{"formula": "C₂₂H₃₈F₆MnN₈O₄P", "sg": "P1̄", "xc": "r²SCAN+rVV10", "density of states effective mass for electrons [m₀]": 7.0, "effective conduction band density of states (300 K) [cm^-3]": 4.6e+20, "energy distance to the next-lowest conduction band with the same spin orientation [eV]": 0.83, "separation between the spin-up and spin-down conduction band minima [eV]": 0.31, "hole effective mass m_p* [m₀]": 46, "m_dh* [m₀]": 9.1}
{"formula": "BaSrGa3", "sg": "Cmcm", "xc": "DFT-r2SCAN", "hyperbolic bandwidth [eV]": 0.00, "average imaginary part of the interband relative permittivity (800–2500 nm)": 24}
{"formula": "V3Mo3Au2", "sg": "R32", "xc": "PBEsol+DMFT", "calculated band gap [eV]": 0.00}
{"formula": "Pd3S", "sg": "I-4", "xc": "DFT-r2SCAN", "ħω_p (intraband, unscreened) [eV]": 1.67, "lowest unscreened intraband plasma energy over electric-field directions [eV]": 1.60, "lowest plasmon energy ħω_pl [eV]": 17.18, "LSPR quality factor −ε′/ε″ (λ = 633 nm)": 0.06, "solar absorptance at zero transmittance [%]": 43, "VLT (10 nm film) [%]": 26}
{"formula": "SrRhZnAl2", "sg": "I4mm", "xc": "DFT-PBEsol", "wavenumber of the lowest-lying optical phonon at the Brillouin zone centre (negative if imaginary) [cm⁻¹]": 108.9}
{"formula": "SrCoRhGe₂", "sg": "I4̄m2", "xc": "DFT-r2SCAN", "DOS at the Fermi level [per eV per atom]": 0.29}
{"formula": "CaLa₂YTe₄", "sg": "P2/m", "xc": "r²SCAN+rVV10", "imaginary dielectric function ε_2 (interband only) at 0.5 eV": 22, "imaginary dielectric function ε_2 (interband only) at 0.75 eV": 4.5, "imaginary dielectric function ε_2 (interband only) at 1 eV": 2.1, "imaginary dielectric function ε_2 (interband only) at 1.25 eV": 1.9, "imaginary dielectric function ε_2 (interband only) at 1.5 eV": 2.5, "imaginary dielectric function ε_2 (interband only) at 2 eV": 2.6}
{"formula": "NaAgAl₂S₄", "sg": "I4̄", "xc": "DFT-PBEsol", "wavenumber of the lowest-lying optical phonon at the Brillouin zone centre (negative if imaginary) [cm⁻¹]": 56.13, "mean electronic dielectric constant ε_∞": 5.051, "directionally averaged long-wavelength refractive index": 2.248, "linear birefringence (e-ray index minus o-ray index)": -0.072}